Computed values

FeBi (P4/nmm)
functional: r2SCAN+rVV10
volume of the conventional unit cell (4 atoms): 92.76 Å³

Mg₂Zn₃S₃O₂ (P1)
functional: PBEsol
unit-cell volume (10 atoms): 163.3 Å³
volume per atom: 16.33 Å³